First-principles data

AgMgGaSe3 [No. 8], electrons as charge carriers by r2SCAN + spin-orbit coupling (remark: The undoped crystal's own electrons and holes change the coefficient by 10 μV/K or more up to 10¹⁸ per cm³ at 900 K, and the second set's often at heavier doping and lower temperature too. Those values hang on the gap, and on giving electrons and holes the same relaxation time. r2SCAN usually makes a gap too narrow. HSE06 gives these bands a gap of 1.30 eV) → highest power factor over relaxation time (with a coefficient of at least 100 microvolt per K, 600 K) 4.4 ×10¹⁰ W/(m K² s)
Cu2ZnTiS4 [No. 121], electrons as charge carriers by r2SCAN + spin-orbit coupling (remark: The undoped crystal's own electrons and holes change the coefficient by 10 μV/K or more up to 10¹⁸ per cm³ at 600 K and up to 10¹⁹ at 900 K, and the second set's often at heavier doping and lower temperature too. Those values hang on the gap, and on giving electrons and holes the same relaxation time. r2SCAN usually makes a gap too narrow. HSE06 gives these bands a gap of 1.64 eV) → highest power factor over relaxation time (with a coefficient of at least 100 microvolt per K, 300 K) 5.7 ×10¹⁰ W/(m K² s)
zircon-type samarium arsenate, p-type conduction by r2SCAN + spin-orbit coupling → highest power factor over relaxation time (300 K) 33 ×10¹⁰ W/(m K² s), highest power factor over relaxation time (600 K) 54 ×10¹⁰ W/(m K² s), highest power factor over relaxation time (900 K) 60 ×10¹⁰ W/(m K² s)
LaInTe2 [No. 38], electrons as charge carriers by r2SCAN + spin-orbit coupling (remark: The undoped crystal's own electrons and holes change the coefficient by 10 μV/K or more up to 10¹⁹ per cm³ at 600 K and up to 10¹⁹ at 900 K, and the second set's often at heavier doping and lower temperature too. Those values hang on the gap, and on giving electrons and holes the same relaxation time. r2SCAN usually makes a gap too narrow. HSE06 gives these bands a gap of 0.41 eV) → highest power factor over relaxation time (300 K) 11 ×10¹⁰ W/(m K² s), highest power factor over relaxation time (600 K) 26 ×10¹⁰ W/(m K² s), highest power factor over relaxation time (900 K) 51 ×10¹⁰ W/(m K² s)
Bi10Mo3O24 [No. 5], p-type conduction by r2SCAN + spin-orbit coupling (remark: The holes are so heavy that they may hop rather than move in bands, which the calculation assumes) → highest power factor over relaxation time (300 K) 3.8 ×10¹⁰ W/(m K² s), highest power factor over relaxation time (600 K) 5.6 ×10¹⁰ W/(m K² s), highest power factor over relaxation time (900 K) 6.8 ×10¹⁰ W/(m K² s)
farringtonite magnesium phosphate [No. 14], p-type conduction by r2SCAN + spin-orbit coupling (remark: The holes are so heavy that they may hop rather than move in bands, which the calculation assumes) → highest power factor over relaxation time (300 K) 14 ×10¹⁰ W/(m K² s), highest power factor over relaxation time (600 K) 17 ×10¹⁰ W/(m K² s), highest power factor over relaxation time (900 K) 16 ×10¹⁰ W/(m K² s)
Ca2VN3 [C2/c], holes by r2SCAN + spin-orbit coupling → highest power factor over relaxation time (300 K) 15 ×10¹⁰ W/(m K² s), highest power factor over relaxation time (600 K) 24 ×10¹⁰ W/(m K² s), highest power factor over relaxation time (900 K) 29 ×10¹⁰ W/(m K² s)
ordered Bi2Te2.5S0.5 [No. 8], electrons as charge carriers by HSE06 + spin-orbit coupling → highest power factor over relaxation time (with a coefficient of at least 100 microvolt per K, 600 K) 6.9 ×10¹⁰ W/(m K² s)